Simulation summary

According to DFT-r2SCAN, nickel hydroxide (Ni(OH)₂) [Pmn2₁] has a unit cell volume of 73.80 Å³ and a number of formula units Z of 2.
At the DFT-PBEsol level, LaAl₃C₃ [P6₃/mmc] shows a unit cell volume (Z = 2) of 186.3 Å³ and a volume per atom of 13.30 Å³.
At the DFT-r2SCAN level, TiNiH₃ [Cmcm] shows a cell volume V of 135.8 Å³ and a number of formula units Z of 4.
According to DFT-PBE, Y₃Ga₂N₅ [R3̄m] has a unit cell volume (hexagonal axes, 30 atoms) of 383.7 Å³.